First-principles data

* K3Rh2Cl9 (space group P63/mmc): r2SCAN+rVV10 formation energy per atom -1.54 eV/atom